chalcopyrite MgSiAs2 was studied in r2SCAN+rVV10 for the defects, against the other code's G0W0 band edges, where its p-type doping limit above the G0W0 VBM equals 0.52 eV and its depth of the n-type pinning level below the G₀W₀ quasiparticle CBM equals -0.13 eV.